According to r2SCAN meta-GGA, Ti$_3$ZnC (C2/m, No. 12) has an absorption of a small sphere in water (400 to 700 nm) of 15 μm²/μm³ and an absorption of a small sphere in water (700 to 1350 nm) of 5.3 μm²/μm³. According to r2SCAN+SOC, electron carriers in Mg$_2$TiSnO$_6$ (R3, No. 146) has a Seebeck coefficient at 900 K (doping 1e+18 per cm³) of -795 μV/K, a Seebeck coefficient at 900 K (doping 1e+19 per cm³) of -597 μV/K, a Seebeck coefficient at 900 K (doping 1e+20 per cm³) of -399 μV/K and a Seebeck coefficient at 900 K (doping 1e+21 per cm³) of -203 μV/K. At the r2SCAN meta-GGA level, ZnBeO$_2$ (I$\bar{4}$2d, No. 122) shows a strongest Raman line of 570 cm-1, a strongest Raman line percent of area of 71, a strongest Raman line efficiency of 75 ×10⁻⁹ per cm per sr, a total Raman efficiency of 110 ×10⁻⁹ per cm per sr and a mean electronic permittivity of 3.57. According to r2SCAN+U+rVV10, Ni$_2$I$_3$Cl (C2/m, No. 12) has a field gradient Vzz (Cl) of -5.88 ×10²¹ V/m², a field gradient's asymmetry (Cl) of 0.30, a quadrupole coupling size (Cl) of 11.6 MHz and a highest NQR line (Cl) of 5.89 MHz.